| compound | space group | theory | remark | result |
|---|---|---|---|---|
| Mo5Pd | Cmmm, #65 | SevenNet-0 (machine-learned potential) | - | unit-cell volume (12 atoms) 189.1 Å³ |
| diopside (CaMgSi2O6) | C2/c | optB88-vdW | - | unit-cell volume (Z = 4) 444.8 Å³; volume per atom 11.12 Å³ |
| Ba2Bi2O7 | Imma | DFT-r2SCAN | - | unit cell volume (44 atoms) 722.9 Å³ |
| molybdenum(IV) sulfide | C2/m, #12 | rVV10 | - | conventional cell volume 222.7 Å³; number of formula units Z 4; volume per atom 18.56 Å³ |
| Ag2Al4AsPS4 | Pmc21 | DFT-r2SCAN | - | unit cell volume 514.8 Å³; number of formula units Z 2 |
| AsBa2Ge2PRu4 | Amm2, #38 | DFT-r2SCAN | - | cell volume V 418.3 Å³; number of formula units Z 2 |
| Co5CdIn10 | Pm | DFT-r2SCAN | - | unit cell volume 324.2 Å³; number of formula units Z 1 |
| AuZn | P6_3/mmc, #194 | DFT (LDA) | - | unit cell volume 69.68 Å³; number of atoms in the cell 4 |
| TaB4 | P63/mmc | SevenNet-l3i5 (machine-learned potential) | - | unit cell volume 89.53 Å³; number of formula units Z 2 |
| N3PSn2 | P2_1, #4 | DFT-r2SCAN | - | unit-cell volume (12 atoms) 161.6 Å³ |
| AlCu2MgSe4 | I-42m, #121 | DFT-r2SCAN | - | volume of the unit cell (Z = 2) 360.0 Å³; volume per atom 22.50 Å³ |
| Br4FeNi | C2/m, #12 | rev-vdW-DF2 | - | conventional cell volume (Z = 2) 286.9 Å³ |
| MnIr3 | P63/mmc | DFT-PBEsol | not the ground state | unit cell volume (Z = 2) 106.9 Å³ |
| RbAgPtF6 | P312 | PET-MAD-S 1.6 (machine-learned potential) | - | unit cell volume (Z = 1) 175.8 Å³ |
| aluminium selenide | Cc, #9 | DFT-r2SCAN | - | cell volume V (Z = 4) 507.4 Å³ |
| As3PPd2Sr | Imm2, #44 | DFT-r2SCAN | - | unit cell volume 310.5 Å³; number of formula units Z 2; volume per atom 22.18 Å³ |